Simulation summary

HfO4Sn in #65, -3% equibiaxial strain in (001) by HSE06 => calculated band gap 4.37 eV